Calculations on RuP (ruthenium monophosphide) (space group No. 63) with mBEEF yield a theoretical band gap of 0.0 eV.
Calculations on LaMg5P4 (space group P-3m1) with r2SCAN meta-GGA yield a volume of 21 Å³/atom.
Calculations on Ti-site Mo (Mo_{Ti}) in NiTi (space group No. 62) (site fraction 1/16) with GGA-PBEsol yield a density of states within about 0.4 eV of the Fermi level of 0.985 states/eV per atom.
With r2SCAN meta-GGA, we obtain for Np-237 Mossbauer data on Np2O7Tl2 (space group No. 12) an isomer shift against NpAl2 (Np) of -52 mm/s.
With r2SCAN meta-GGA, we obtain for EuFMoO4 (space group No. 14) (at 300 kelvin) a lattice thermal conductivity within one 100 nm grain (a) of 1.8 W/(m K), a lattice thermal conductivity within one 100 nm grain (b) of 1.4 W/(m K) and a lattice thermal conductivity within one 100 nm grain (c) of 2.1 W/(m K).
Calculations on AlPaTc2 (space group No. 123) with r2SCAN meta-GGA yield a states at Fermi level with spin-orbit coupling of 0.81 per eV per atom.
With r2SCAN+SOC, we obtain for CoFeNi2 (space group No. 139) a spin magnetisation of 1.59 T.
Calculations on Ba3O9Rh2 (space group No. 167) (at 300 kelvin) with r2SCAN meta-GGA yield a frequency below which heat is carried (50%) of 46 cm-1 and a frequency below which heat is carried (90%) of 158 cm-1.
With r2SCAN meta-GGA, we obtain for epsilon-tetramanganese nitride a theoretical band gap of 0.0 eV.
With r2SCAN meta-GGA, we obtain for GeNa2Rh2S6 (space group No. 12) an energy above hull of 0.0 meV/atom, a cohesive energy of 3.99 eV/atom and a density of 4.03 g/cm³.
Calculations on P4/mbm Nb3Si2(100) on Cmcm InI(010) with r2SCAN+rVV10 (remark: this method failed a lab check: work of separation) yield a work of separation of 1.75 J/m².
With r2SCAN meta-GGA, we obtain for Li2Ba2Cd (space group Immm) a site moments (Cd) of 0.08 μB.